First-principles data

Within r²SCAN, hexagonal CsAlF4 (P-62m, #189) (at a temperature of 300 K) is found to have a median mean free path of heat-carrying phonons of 3.1 nm, a v_median of heat-carrying phonons of 2.2 km/s and a median phonon scattering time for heat-carrying modes of 1.1 ps.
Within r2SCAN+rVV10, alpha-As2Te3 (C2/m) (at 300 K) is found to have a median mean free path of heat-carrying phonons of 10 nm, a v_median of heat-carrying phonons of 1.4 km/s and a median phonon scattering time for heat-carrying modes of 7.9 ps.
trigonal GaAlN2 (P3m1, #156) (at a temperature of 300 K) was studied in r²SCAN, where its median mean free path of heat-carrying phonons equals 530 nm, its v_median of heat-carrying phonons equals 4.7 km/s and its median phonon scattering time for heat-carrying modes equals 95 ps.
Within r²SCAN, monoclinic Pr3Si2S8I (C2/c, #15) (at a temperature of 600 K) is found to have a median mean free path of heat-carrying phonons of 11 nm, a v_median of heat-carrying phonons of 2.2 km/s and a median phonon scattering time for heat-carrying modes of 4.9 ps.
Within r²SCAN, monoclinic Gd2GeO5 (C2/c, #15) (at a temperature of 300 K) is found to have a median mean free path of heat-carrying phonons of 25 nm, a v_median of heat-carrying phonons of 2.3 km/s and a median phonon scattering time for heat-carrying modes of 9.7 ps.
tetragonal Cu2BeSnTe4 (I-4, #82) (at a temperature of 600 K) was studied in r2SCAN+rVV10, where its median mean free path of heat-carrying phonons equals 64 nm, its v_median of heat-carrying phonons equals 1.9 km/s and its median phonon scattering time for heat-carrying modes equals 26 ps.
Within r2SCAN+rVV10, MgIn2S4 (I-42m) (at 600 K) is found to have a median mean free path of heat-carrying phonons of 34 nm, a v_median of heat-carrying phonons of 2.2 km/s and a median phonon scattering time for heat-carrying modes of 12 ps.
Within r²SCAN, monoclinic Y2O2(O2) (C2/m, #12) (at a temperature of 300 K) is found to have a median mean free path of heat-carrying phonons of 43 nm, a v_median of heat-carrying phonons of 3.7 km/s and a median phonon scattering time for heat-carrying modes of 9.9 ps.
Within r²SCAN, BeSiAsP (Cc) (at 300 K) is found to have a median mean free path of heat-carrying phonons of 560 nm, a v_median of heat-carrying phonons of 3.8 km/s and a median phonon scattering time for heat-carrying modes of 130 ps.
garnet-type Na3Li3Cr2F12 (at a temperature of 300 K) was studied in r2SCAN+U, where its median mean free path of heat-carrying phonons equals 12 nm, its v_median of heat-carrying phonons equals 2.8 km/s and its median phonon scattering time for heat-carrying modes equals 4.3 ps.
hexagonal Ru2B3 (P6_3/mmc, #194) (at a temperature of 300 K) was studied in r²SCAN, where its median mean free path of heat-carrying phonons equals 120 nm, its v_median of heat-carrying phonons equals 4.0 km/s and its median phonon scattering time for heat-carrying modes equals 32 ps.
Within r²SCAN, monoclinic SrMgP3O2N5 (P2_1/c, #14) (at a temperature of 300 K) is found to have a median mean free path of heat-carrying phonons of 40 nm, a v_median of heat-carrying phonons of 3.8 km/s and a median phonon scattering time for heat-carrying modes of 8.9 ps.
Within r²SCAN, monoclinic MgV2O6 (C2/m, #12) (at a temperature of 300 K) is found to have a median mean free path of heat-carrying phonons of 4.2 nm, a v_median of heat-carrying phonons of 3.1 km/s and a median phonon scattering time for heat-carrying modes of 1.5 ps.
Within r2SCAN+rVV10, AsSBr (P21/c) (at 300 K) is found to have a median mean free path of heat-carrying phonons of 9.7 nm, a v_median of heat-carrying phonons of 1.4 km/s and a median phonon scattering time for heat-carrying modes of 6.7 ps.
Within r²SCAN, BaGa2O4 (Cc) (at 600 K) is found to have a median mean free path of heat-carrying phonons of 11 nm, a v_median of heat-carrying phonons of 2.2 km/s and a median phonon scattering time for heat-carrying modes of 5.0 ps.
trigonal Y2SiCl2 (P-3m1, #164) (at a temperature of 600 K) was studied in r2SCAN+rVV10, where its median mean free path of heat-carrying phonons equals 16 nm, its v_median of heat-carrying phonons equals 2.5 km/s and its median phonon scattering time for heat-carrying modes equals 6.4 ps.